Simulation summary

Formula; Space group; Functional; Result
ScSnNbO6; #102; r²SCAN + SOC; "valence spin splitting 0.00 meV; conduction spin splitting 0.00 meV"
BaCaMnO4; #107; MACE-MPA-0 (machine-learned potential); highest zone-centre vibration of the computed cell 539.8 cm⁻¹